Simulation summary

Within HSE06+BSE, GaPO4 (space group I-4) (+0.5% uniaxial strain along [110]) is found to have a binding energy of the lowest direct exciton of 1.409 eV, an energy of the lowest bright exciton of 6.128 eV and a refractive index at 589 nm with excitons of 1.606. Measurements on unstrained GaPO4 (quartz type, P3121) find a refractive index of 1.603 (at 589 nm).

CuCdOS (space group P4/nmm) (+1.5% biaxial strain parallel to (100)) was studied in r2SCAN, where its lattice constant c equals 9.092 Å, its density equals 5.619 g/cm³, its mean distance to the nearest neighbour equals 2.307 Å, its shortest distance from Cu to its first shell of neighbours equals 1.922 Å, its longest distance from Cu to its first shell of neighbours equals 1.952 Å and its strain normal to the (100) plane equals -0.904 %.

Y3Ir3Sn (space group Cmcm) was studied in PBEsol, where its bulk modulus equals 124 GPa.

Within r2SCAN, BiPd15Mg4 (space group P4/mmm) is found to have a reflectance (450 nm) of 61 %, a reflectance (550 nm) of 61 %, a reflectance (633 nm) of 61 % and a reflectance (650 nm) of 61 %.

Within HSE06 + SOC, holes in AgGaTe2 (space group I-42d) is found to have a Seebeck coefficient at 900 K (doping 1e+18 per cm³) of 589 μV/K, a Seebeck coefficient at 900 K (doping 1e+19 per cm³) of 395 μV/K, a Seebeck coefficient at 900 K (doping 1e+20 per cm³) of 215 μV/K and a Seebeck coefficient at 900 K (doping 1e+21 per cm³) of 82 μV/K.

Within r²SCAN + SOC, positive charge carriers (holes) in AuLaBaO3 (space group Cmcm) is found to have a highest power factor over relaxation time (300 K) of 14 ×10¹⁰ W/(m K² s), a highest power factor over relaxation time (600 K) of 20 ×10¹⁰ W/(m K² s) and a highest power factor over relaxation time (900 K) of 21 ×10¹⁰ W/(m K² s).

Within r2SCAN, SrMgPt2Al (space group I-4m2) is found to have a states at the Fermi level per eV per atom of its element (Sr 4d) of 0.36, a states at the Fermi level per eV per atom of its element (Pt 5d) of 0.20 and a states at the Fermi level per eV per atom of its element (Al 3p) of 0.57.

Within r²SCAN+U, RhFe3Zn2O8 (space group R-3m) (evaluated at temperature T = 600 K) is found to have a lattice thermal conductivity (a) of 9.5 W/(m K), a lattice thermal conductivity (b) of 9.5 W/(m K) and a lattice thermal conductivity (c) of 9.9 W/(m K).

Within MACE-MPA-0 (machine-learned potential), Ti substituting for Cr (site 1 of 3) in TlCr5Se8 (space group P-1) (1 in 10) is found to have a substitution energy of -1.7 eV.

Ce(HCO2)3 (space group R3m) was studied in r²SCAN+U, where its rms displacement at 298 K (O, c) equals 0.107 Å and its rms displacement at 298 K (O, perpendicular to c) equals 0.128 Å.

Within perturbation theory (r²SCAN), Cd3Mg2TeS4 (space group I-4m2) is found to have an electronic permittivity, as AMSET was given it of 5.2.

Within WC, IrFe6W (space group P4/mmm) is found to have a magnetic moment of 1.6 μB/atom.